According to PBEsol, SnGe2Se3 [Cm] has a cell volume V (Z = 2) of 280.9 Å³ and a volume per atom of 23.41 Å³. At the PET-OMat-S (machine-learned potential) level, As1 Co1 V1 [No. 129] shows a cell volume V (Z = 2) of 79.98 Å³.